GFN1-xTB (tight binding) predicts that SnGe (Pmma) has a unit cell volume of 113.2 Å³ and a number of formula units Z of 2.
r2SCAN+rVV10 predicts that intermetallic Sc₂Rh₄ZnIn (R3̄m) has a cell volume V (hexagonal axes, 24 atoms) of 369.8 Å³.
PBEsol+D3(BJ) gives the strontium calcium magnesium telluride SrCaMgTe₃ (C2/c) a volume of the unit cell of 718.2 Å³ and a number of atoms in the cell of 24.
r2SCAN predicts that the zirconium titanium oxide ZrTi₃O₈ (C222) has a volume of the unit cell (24 atoms) of 291.1 Å³.
HSE06 gives NbSi₂C₃ (P6₃mc) a unit cell volume of 138.4 Å³ and a number of atoms in the cell of 12.
r2SCAN gives ZnGa2GeN4 (Pmm2) a cell volume (Z = 1) of 91.51 Å³ and a volume per atom of 11.44 Å³.
r2SCAN+rVV10 predicts that the indium tin sulfide InSn₂S₄ (R3̄m) has a unit cell volume (hexagonal axes) of 487.2 Å³ and a number of atoms in the cell of 21.
r2SCAN+D3(BJ) gives Ga₂AlP₂As (I4̄m2) a cell volume (Z = 2) of 252.5 Å³ and a volume per atom of 21.04 Å³.
r2SCAN gives intermetallic Pd₂AuTl (I4/mmm) a conventional cell volume (Z = 2) of 138.2 Å³.
PET-MAD-S 1.6 (machine-learned potential) gives Rh2Al3 (I4/mmm) a unit cell volume (10 atoms) of 137.5 Å³.
EAM (force field) gives CoPtCu2 (Cmmm) a cell volume of 94.86 Å³ and a number of formula units Z of 2.
r2SCAN gives Cu3Au-type Pt₃Pb a cell volume V of 68.60 Å³, a number of formula units Z of 1 and a volume per atom of 17.15 Å³.
r2SCAN+rVV10 predicts that La4AsP2S (Imma) has a unit cell volume of 880.0 Å³ and a number of atoms in the cell of 32.
PBE+D3(BJ) predicts that BiF5 (I4/m) (remark: doubtful) has a unit cell volume of 193.1 Å³ and a number of atoms in the cell of 12.
PET-OMAD-S (machine-learned potential) predicts that Pt6GeSi2 (Fmmm) has a cell volume of 562.9 Å³ and a number of atoms in the cell of 36.
optB88-vdW predicts that ZrMoSe₃Te (P3m1) has a conventional cell volume (6 atoms) of 150.0 Å³.